DFT results

| crystal | space group | method | remark | result |
|---|---|---|---|---|
| tetragonal As2MnO4 | P42/mbc | PBE+U | - | unit cell volume 450.0 Å³; number of atoms in the cell 28 |
| ZrPtS2Se2 | C2/m | PBE+D3(BJ) | - | cell volume V (12 atoms) 251.1 Å³; volume per atom 20.92 Å³ |
| Cs2AgRhCl6 | Fm-3m | PBEsol | - | cell volume V 1005 Å³; number of atoms in the cell 40 |
| trigonal Fe2Pd | P-3m1 | PBEsol | - | unit cell volume 76.41 Å³; number of formula units Z 2 |
| rhombohedral Al2N5Sc3 | R-3m | PET-OMAD-S (machine-learned potential) | - | conventional cell volume (hexagonal axes) 300.0 Å³; number of atoms in the cell 30 |
| monoclinic Al3Ga2N6Y | Cm | PBEsol | - | unit cell volume (24 atoms) 284.8 Å³ |
| Heusler AgAuZn2 | - | PBEsol+SOC | - | volume of the unit cell 242.5 Å³; number of atoms in the cell 16 |
| wurtz-kesterite Li2S4SnZn | - | MACE-MPA-0 (machine-learned potential) | - | unit-cell volume 351.4 Å³; number of atoms in the cell 16; volume per atom 21.97 Å³ |
| orthorhombic CuO6Ti2Y | Pmn21 | SevenNet-0 (machine-learned potential) | - | conventional cell volume 231.4 Å³; number of atoms in the cell 20; volume per atom 11.57 Å³ |
| D019 GaTi3 | - | rev-vdW-DF2 | - | conventional cell volume (8 atoms) 128.6 Å³ |
| InTeS | Cmcm | LDA | - | unit cell volume (Z = 4) 303.9 Å³ |
| orthorhombic InN6Sc5 | Pmmm | PET-OMAD-S (machine-learned potential) | - | conventional cell volume (12 atoms) 136.6 Å³ |
| orthorhombic zinc germanium nitride | Ima2 | PBE | - | unit cell volume (16 atoms) 223.4 Å³ |
| wurtzite cadmium selenide | P63mc | PBE | - | unit cell volume (Z = 2) 118.3 Å³ |
| monoclinic Mg5O6V | C2/m | r²SCAN+U | - | unit-cell volume (24 atoms) 227.0 Å³ |
| Ca2VO4 | I4/mmm | r²SCAN+rVV10 | - | unit cell volume (Z = 2) 164.3 Å³; volume per atom 11.73 Å³ |
| tetragonal AuInTe2 | I-42d | HSE06 | - | conventional cell volume (16 atoms) 531.5 Å³; volume per atom 33.22 Å³ |
| marcasite iron(II) disulfide | - | r²SCAN | - | volume of the unit cell (6 atoms) 81.12 Å³ |
| trigonal Cu2InLuO4 | P-3m1 | PBE | doubtful | unit cell volume (8 atoms) 116.7 Å³; volume per atom 14.59 Å³ |
| fcc lithium metal | - | PET-OMAD-S (machine-learned potential) | - | unit cell volume (4 atoms) 80.89 Å³; volume per atom 20.22 Å³ |
| hexagonal CrMnP2 | P63/mmc | HSE06 | doubtful | unit cell volume 127.6 Å³; number of atoms in the cell 8 |
| orthorhombic AsCoPdSb | Pmm2 | PBEsol | - | conventional cell volume (Z = 2) 133.3 Å³ |
| orthorhombic AuFrSe | Cmcm | r²SCAN | - | unit cell volume (12 atoms) 463.6 Å³; volume per atom 38.64 Å³ |
| tetragonal Al4Fe5Ge | P4/mmm | MACE-MPA-0 (machine-learned potential) | - | volume of the unit cell 116.7 Å³; number of formula units Z 1; volume per atom 11.67 Å³ |